hybrid DFT (HSE06) predicts that MgZnTeSe in R3m has a total spin moment of 0.00 μB/formula unit.